Q: What does DFT-r2SCAN give for YTaON2 in #2?
A: The electrons per atom (filled shells, N 2p) is 4.2 and the band centre from the valence band top (filled shells, N 2p) is -2.34 eV.

Task: estimate the DFT-HSE06 result for CsYVCl6 in #149.
Answer: sizes of the largest moments within atomic spheres (V) 2.51 μB

In the lab, Nb3B4 (Immm) shows a work function of 3.89 eV (298 K).
Task: estimate the DFT-r2SCAN result for the (011) facet of Nb3B4 in #71 (top layer half a layer of Nb, then Nb and B).
Answer: work function 3.74 eV

Q: What does DFT-r2SCAN give for NbPdGe in #62?
A: The interband ε2 (0.5 eV) is 49, the interband ε2 (0.75 eV) is 31, the interband ε2 (1 eV) is 24, the interband ε2 (1.25 eV) is 30, the interband ε2 (1.5 eV) is 28 and the interband ε2 (2 eV) is 25.